| formula | symmetry | system | functional | result |
|---|---|---|---|---|
| apatite-type Sr5(PO4)3Cl(10-10) slab | - | outermost layer half a plane of Sr, subsurface O, from the bulk band edges | HSE | surface electron affinity -1.01 eV |
| Np2Pt2In | P4/mbm | - | r²SCAN | net spin moment 0.00 μB/atom |
| Sc3Al8Ge | Pmmm | no spin | r²SCAN | mean atomic volume 17.1 Å3/atom |
| Sr5InGe2 | I4/mcm | - | r²SCAN | number of 4p electrons per germanium atom in filled states 4.0; occupied Ge 4p band centre relative to EF -1.35 eV |
| Mg (0001)/monolayer WSi2N4 contact | - | - | r²SCAN+rVV10 | unrelaxed separation energy per unit area 0.212 J/m^2; interlayer spacing at the contact 3.86 angstrom; work function Φ of the contact 3.89 eV; vacuum-level shift ΔE_vac upon sheet adsorption -0.295 eV |
| Hg3BeS4 | I-42m | - | r²SCAN | mass-specific isochoric heat capacity at 298 K 0.242 J g⁻¹ K⁻¹ |
| Cs2PdCl2F2 | Cmmm | - | r²SCAN+rVV10 | conduction-band effective mass along a 0.57 m0; b-axis electron effective mass 2.8 m0 |
| BaSbO(BO3) | Pnma | substitutional N on the O site, site 8d at 0.21 0.51 0.39 | DD-RSH-CAM | transition level ε(+/0) measured from the VBM 1.90 eV; transition level ε(+/0) measured down from the CBM 4.19 eV; transition level ε(0/-) measured from the VBM 2.33 eV; transition level ε(0/-) measured down from the CBM 3.76 eV |